Mg3Ni2PtIn3 (P-62m) | r²SCAN | Ni 3d PDOS per atom integrated over occupied states: 9.0 | occupied Ni 3d band centre relative to EF: -1.50 eV | Pt 5d PDOS per atom integrated over occupied states: 9.4 | occupied Pt 5d band centre relative to EF: -3.60 eV | In 5s PDOS per atom integrated over occupied states: 1.4 | occupied In 5s band centre relative to EF: -5.94 eV
Ge2 Hf3 Rh4 Si2 (Immm) | r²SCAN | bulk modulus B: 197 GPa
Cm(IO3)3 (P2_1/c) | HSE | calculated Eg^dir: 4.92 eV | calculated Eg (with SOC): 4.08 eV
P-3m1 Ba3MgNb2O9(0001) on P63/mmc MoSe2(0001) | r²SCAN+rVV10 with HSE06 band edges | band offset VBM(Ba3MgNb2O9) − VBM(MoSe2): 0.15 eV | band offset CBM(Ba3MgNb2O9) − CBM(MoSe2): 3.01 eV
RhPd3As8 (R-3), (0001) surface, 3.5 Å film | HSE (remark: doubtful: it includes the strain energy of another functional's geometry) | surface energy σ: 0.75 J m-2
Ga1 Sc1 Zn11 (C2/m) | r²SCAN | Sc 3d PDOS per atom integrated over occupied states: 2.4 | occupied Sc 3d band centre relative to EF: -1.73 eV | Zn 3d PDOS per atom integrated over occupied states: 10 | occupied Zn 3d band centre relative to EF: -8.04 eV | Ga 4s PDOS per atom integrated over occupied states: 1.5 | occupied Ga 4s band centre relative to EF: -7.67 eV
Br5 In3 Mn1 (I4/mcm) | r²SCAN+U+rVV10 shifted to the HSE06 gap | calculated energy difference ΔE (absorption onset minus band gap): 0.01 eV | photon energy at which the direct absorption coefficient reaches 10 μm⁻¹: 3.10 eV | absorption coefficient at 589 nm from direct transitions: 0.00 per μm | ideal solar cell efficiency η (thickness L = 0.5 μm, direct absorption): 16.1 %
Ca2MgCoS4 (Pmm2) | GGA-PBEsol | total magnetic moment per atom: 0.12 μ_B/atom
Ce1 Li1 Na1 Se3 (P2_1/m) | r²SCAN+rVV10 | effective mass of holes in the [101] direction: 0.91 mₑ | hole effective mass along b: 3.5 mₑ | hole effective mass along a direction 19° from [10−1]: 8.5 mₑ
Al2 Ti1 (010) surface (Pmmn), 9.4 Å film | WC | work function: 4.02 eV
CaMnNiGe2 (I-4m2) | r²SCAN | formation energy per atom: -0.51 eV/atom
Ca8 Pd1 Sn2 (C2/m) | r²SCAN | avg. Bader charge (Ca): 1.18 e | avg. Bader charge (Pd): -3.85 e | avg. Bader charge (Sn): -2.80 e